Computed values

Compound	Space group	Case	Functional	Remark	Result	lab value
tetragonal CuInSe2(110)/cubic InP(110) stack	-	-	HSE06	this method missed its lab check	conduction band lineup (film measured from the substrate) -0.39 eV	-
V3Te2	I4/mmm, tetragonal	-	r2SCAN+rVV10	-	percent change in lattice parameter a per 1% change in volume 0.20; linear strain along c (%) per 1% increase in volume 0.59	-
C2H8N4O6Zn	P-1, triclinic	-	r2SCAN+rVV10	-	modulus of rigidity 9.5 GPa; Young's modulus 25.4 GPa; Poisson's coefficient ν 0.34; ρ_calc 2.16 g/cc; hydrostatic bulk modulus 18.2 GPa; A^U 5.1	-
cubic MgAg(110) on monoclinic V2O5(001)	-	-	r2SCAN+rVV10	-	shortest distance across the interface 1.93 Å; interfacial dipole energy -3.04 eV	-
Si→P substitution at the TiN(001)/Si(001) junction interface	-	0.67×10¹⁴/cm²	r2SCAN	an idealized interface; this method failed its lab check	dopant-induced shift of the electron Schottky barrier -0.14 eV	-
Pd12Sn3As	P4/mmm, tetragonal	-	r2SCAN	-	average interband ε₂ between 800 and 2500 nm 47	-
La2O2Te	I4/mmm, tetragonal	(103) surface, top layer O, then La2Te, from the bulk band edges	r2SCAN	-	surface IP 4.2 eV	-
MgO	-	Mg-site Na, site fraction 1/16	LDA	-	computed largest gap near E_F 5.040 eV; computed energy separation between the highest filled and lowest empty states 0.000 eV	undoped MgO (magnesia, Fm-3m): band gap = 7.8 eV
CsK2NbO4	I-42m, tetragonal	-	r2SCAN with spin–orbit coupling	-	r²SCAN energy gap with spin-orbit interaction 4.53 eV	-
HfPt3S8	P-3m1, trigonal	-	HSE06+D3(BJ)	-	computed electronic band gap 0.4 eV	-
Ti2Nb3Al3	Pmmm	-	r2SCAN	-	density of states at the Fermi level 0.73 per eV per atom	-
cubic K(110) on hexagonal Ti3Al(10-10), lattice match 2	-	-	r2SCAN+rVV10	-	work of separation 0.957 J m-2; shortest distance across the interface 3.52 Å; ΔΦ (film relative to the substrate) -1.79 eV	-
Fe2Ni3Pd4	C2/m	-	r2SCAN	-	density of states at the Fermi level 0.88 per eV per atom	-
TlSrI3	Cmcm, orthorhombic	-	r2SCAN+rVV10	-	main component V_zz of the EFG tensor at Tl 6.25 ×10²¹ V/m²; asymmetry parameter of the electric field gradient at Tl 0.43; main component V_zz of the EFG tensor at Sr 0.94 ×10²¹ V/m²; asymmetry parameter of the electric field gradient at Sr 0.27; modulus of the strontium nuclear quadrupole coupling e²Qq/h 6.92 MHz; highest zero-field quadrupole resonance frequency of the Sr nuclei 1.15 MHz	-
Ho3Au3Sb4	I-43d	at 600 K	r2SCAN	-	third-order anharmonic force in classically sampled thermal configurations as a percent of the harmonic force 28; four-phonon scattering as a percentage of all scattering of heat-carrying phonons 9; Wigner coherence term as a percentage of total κ_L 19	-
cubic C(100) on cubic Pd(100)	-	-	r2SCAN+rVV10	this method missed its lab check	static dielectric constant κ of the film's parent bulk crystal perpendicular to the interface 5.79; optical dielectric constant of the film's bulk crystal along the film normal 5.79	-